ordered AgIn0.5Ga0.5S2 [#82], absolute temperature 300 K by DFT (r2SCAN) -> frequency below which phonons contribute 50% of κL in 100 nm grains 33 cm⁻¹, frequency below which phonons contribute 90% of κL in 100 nm grains 99 cm⁻¹
tetragonal sodium aluminium hydride by hybrid DFT (HSE06) -> calculated minimum direct band gap 5.96 eV